First-principles data

Formula  Space group  Method  (1/ρ)(dρ/dT) at 300 K [% per K]  ρ(77 K) [μΩ·cm]  8 nm wire resistivity at 300 K along the best of three axes [μΩ·cm]  Current-weighted carrier mean free path ℓ (300 K) [nm]  Drude relaxation time at 300 K [fs]  Electronic thermal conductivity LσT at 300 K (Wiedemann–Franz) [W/m·K]
LiRh3  Imm2  DFT (r2SCAN)  0.37  1.5  10  6.3  10  66
Zn2Rh4ZrMg  P4/mmm  DFT (r2SCAN)  0.36  1.5  16  15  23  80
1T''-NbTe2  -  PBEsol+SOC  0.35  19  70  4.6  12  7.5
A15 AlMo3  Pm-3n  DFT (r2SCAN)  0.39  2.2  45  7.3  13  34
Pt2PdMg3Sc3  P-62m  PBEsol+SOC  0.35  24  74  1.8  5.1  6.2
Zr2CSb  P63/mmc  PBEsol+SOC  0.38  3.4  31  5.7  8.8  32
C15 V2Ta  Fd-3m  DFT (r2SCAN)  0.38  13  120  1.5  4.6  7.0
Zr2Ni21B6  Fm-3m  DFT (r2SCAN)  0.40  3.1  41  5.9  18  27
Zn4MgSc3  I4/mmm  DFT (r2SCAN)  0.36  4.0  42  9.1  16  29
GaIr4MgSc2  P4/mmm  DFT (r2SCAN)  0.36  1.0  14  24  28  120